First-principles data

formula; space group; method; unit cell volume [Å³]; number of atoms in the cell
tetragonal vanadium cobalt palladium nitride (VCo2PdN); P4/mmm; GGA-PBEsol; 53.91; 5